First-principles data

HfFeZn₄ (space group F-43m) / DFT (PBEsol) / volume of the conventional unit cell 329.3 Å³ / number of atoms in the cell 24 / volume per atom 13.72 Å³
CdBiSeS (space group R3m) / WC / unit-cell volume (hexagonal axes, 12 atoms) 294.5 Å³
Os5Pt (space group C2/m) / DFT (r2SCAN) / unit-cell volume (Z = 2) 170.5 Å³
FeO(NO₃) (space group Pna2₁) / r²SCAN+U+rVV10 / cell volume (Z = 4) 315.8 Å³